PBE, unrelaxed gives tetragonal MnFeCoAs (I4₁/amd) an average altermagnetic spin splitting (PBE) of 0.045 eV, a PBE maximum altermagnetic splitting ΔE_max of 0.42 eV, a PBE transport spin polarisation along the most favourable direction of 26 % and a maximum local magnetic moment (PBE) of 3.25 μB. PBE, unrelaxed gives hexagonal FeF₃ (iron(III) fluoride) (P6₃22) an average altermagnetic spin splitting (PBE) of 0.072 eV, a PBE maximum altermagnetic splitting ΔE_max of 0.32 eV and a maximum local magnetic moment (PBE) of 3.81 μB.